Simulation summary

1. LuRh2(110) deposited on LaCrO3(001): r2SCAN+rVV10 (remark: this method failed a lab check: work of separation) work of separation 3.09 J/m²
2. tetragonal ordered CuIn0.5Al0.5S2 (No. 121), electrons: r2SCAN + spin-orbit coupling (remark: The undoped crystal's own electrons and holes change the coefficient by 10 μV/K or more up to 10¹⁸ per cm³ at 900 K, and the second set's often at heavier doping and lower temperature too. Those values hang on the gap, and on giving electrons and holes the same relaxation time. r2SCAN usually makes a gap too narrow. HSE06 gives these bands a gap of 1.75 eV) Seebeck coefficient at 600 K (doping 1e+18 per cm³) -388 μV/K, Seebeck coefficient at 600 K (doping 1e+19 per cm³) -201 μV/K, Seebeck coefficient at 600 K (doping 1e+20 per cm³) -72 μV/K
3. monoclinic MgSn(AsO4)2 (No. 12): HSE calculated least direct gap 3.70 eV, calculated band gap with spin-orbit coupling 3.68 eV, calculated least direct gap with spin-orbit coupling 3.70 eV
4. rhombohedral NaTmS2 (No. 166), holes: HSE Seebeck coefficient at 600 K (doping 1e+18 per cm³) 685 μV/K, Seebeck coefficient at 600 K (doping 1e+19 per cm³) 487 μV/K, Seebeck coefficient at 600 K (doping 1e+20 per cm³) 295 μV/K, Seebeck coefficient at 600 K (doping 1e+21 per cm³) 134 μV/K
5. rhombohedral Tm6IO12 (No. 148): r²SCAN density 8.90 g/cm³, energy above competing phases -31 meV/atom, states at Fermi level 0.03 per eV per atom
6. cubic TaNb6Ga (No. 200): r²SCAN mean Bader basin volume (Ta) 19.7 Å³, mean Bader basin volume (Nb) 17.3 Å³, mean Bader basin volume (Ga) 18.9 Å³
7. orthorhombic Sr2Cu3O5(101) surface (No. 65): r²SCAN surface energy 1.03 J/m2
8. MgSiO3 post-perovskite (Cmcm), +1.2% uniaxial strain along [100]: DD-RSH-CAM calculated smallest direct gap 8.840 eV [experimental value: unstrained MgSiO3 (enstatite, Pbca): band gap = 8.8 eV (300 K, normal-incidence specular reflectance)]